Computed values

K2MgZnH2F4 in I4/mmm; r2SCAN+rVV10; unit cell volume (20 atoms): 255.0 Å³; volume per atom: 12.75 Å³
ScMgSn4 in I4/mcm, #140; r²SCAN; unit cell volume: 604.8 Å³; number of atoms in the cell: 24